First-principles data

theta-Al2O3 was studied in DFT-HSE06, where its calculated minimum vertical band gap equals 6.789 eV. In experiments on Al2O3 (α (sapphire), R-3c), the band gap is 8.8 eV. Within DFT-r2SCAN, GdCo3Al2 [P6/mmm] is found to have a maximum local magnetic moment of 7.30 μB, a magnetisation μ0M of 0.64 T, a magnitude of the spin polarisation of the Fermi-level density of states of 61 % and an E(lowest non-FM order) − E(FM) of -50.9 meV per magnetic atom. CsSrInTe3 [#63] was studied in DFT-PBE, where its E_form equals -1.06 eV/atom. Within DFT-PBEsol, B2 LuAu (+1.5% (001) biaxial strain) is found to have a density of electronic states g(E) within roughly 0.2 eV on either side of the Fermi level of 0.482 states/eV per atom, a mean Fermi velocity ⟨vF⟩ of 7.097 10⁵ m/s, an unscreened plasma energy averaged over polarisation directions of 5.857 eV, an ab-plane unscreened plasma frequency of 5.940 eV, a Drude plasma frequency for light polarized along c of 5.687 eV and a ⟨ρλ⟩ (orientational average) of 11.46 10⁻¹⁶ Ω m². Within HSEsol, BaSiB2Te6 [#1] is found to have a calculated bandgap of 1.86 eV. Within DFT-PBE, ScGaN2 [#166] (-1% (0001) biaxial strain) is found to have an atomic volume of 10.5 A^3/atom. The point defect Ga_Ge in CeNi2Ge2 [#139] (doped with 25% gallium) was studied in DFT-r2SCAN, where its density of electronic states g(E) within roughly 0.4 eV on either side of the Fermi level equals 1.632 states/eV per atom. Within DFT-r2SCAN, MoMnGe [#216] is found to have a magnetic moment per atom of 0.33 μB per atom. NaCl-type SnAs was studied in DFT-PBE, where its atomic volume equals 24.4 A^3/atom. Within PET-OMat-S (machine-learned potential), MgZn2-type CaCd2 is found to have a Voigt–Reuss–Hill shear modulus of 13.94 GPa, an aggregate Young's modulus Y (VRH) of 37.13 GPa, a c11 of 59.95 GPa, a c12 of 35.05 GPa, a c13 of 21.94 GPa and a c33 of 55.23 GPa. Within HSE06@PBE, rhombohedral KNbO3 [R3m] (+1% uniaxial strain along [0001]) is found to have a calculated minimum vertical band gap of 4.867 eV. CsUO3Cl [#12] was studied in DFT-r2SCAN, where its mass density equals 4.56 g/cc, its decomposition energy (negative if stable) equals 113 meV atom⁻¹ and its cohesive energy equals 5.48 eV/atom.